Calculated properties

ZnCoW2O8 (P2) by r2SCAN+U → maximum magnetic moment on an individual atom 2.62 μ_B, saturation magnetisation μ_0M_s 0.00 T, FM stabilisation energy against the most favourable competing order -1 meV per magnetic atom